First-principles data

Y15Si9C [P63mc] / r2SCAN / states at the Fermi level: 0.56 per eV per atom
Ti3CrB4 [Pmmm] / r2SCAN / states at the Fermi level: 0.31 per eV per atom
BaGa2Zn2 [I4/mmm] / r2SCAN / states at the Fermi level: 0.39 per eV per atom
CaGa2Si2Sr [P6_3/mmc] / r2SCAN / states at the Fermi level: 0.34 per eV per atom
MoFeAs2 [Pmc21] / r2SCAN / states at the Fermi level: 0.52 per eV per atom
HfSc4Zn5 [P4/mmm] / r2SCAN / states at the Fermi level: 0.72 per eV per atom
La4NSbSn [Cmcm] / r²SCAN+rVV10 / states at the Fermi level: 0.47 per eV per atom
BiGd6O12 [R-3] / r2SCAN / states at the Fermi level: 0.35 per eV per atom
PaPd6Tl [P4/mmm] / r2SCAN / states at the Fermi level: 0.14 per eV per atom
GaNi2P [P2_1/c] / r2SCAN / states at the Fermi level: 0.32 per eV per atom
CaPd5Si [P4/mmm] / r2SCAN / states at the Fermi level: 0.23 per eV per atom
B2Ti3 [P4/mbm] / r2SCAN / states at the Fermi level: 0.52 per eV per atom
Ag4Au5Ga [P-1] / r2SCAN / states at the Fermi level: 0.27 per eV per atom
Ca2Pt2Al [C2/c] / r2SCAN / states at the Fermi level: 0.33 per eV per atom
Ag4F4S [C2/m] / r2SCAN / states at the Fermi level: 0.44 per eV per atom
GaNbPd2 [P4/mmm] / r2SCAN / states at the Fermi level: 0.59 per eV per atom